{"formula": "Na4Ga3Ge3O12(BH4)", "sg": "P-43n", "xc": "r2SCAN + SOC", "spin-orbit-induced spin splitting in the valence band [meV]": 0.00, "conduction-band spin splitting Δ_c [meV]": 0.00}
{"formula": "LiInThBr6", "sg": "P-31c", "xc": "r2SCAN + SOC", "spin-orbit-induced spin splitting in the valence band [meV]": 0.00, "k-linear spin-splitting coefficient of the valence band [eV Å]": 0.00, "conduction-band spin splitting Δ_c [meV]": 0.00, "conduction band spin splitting parameter α_c [eV Å]": 0.00}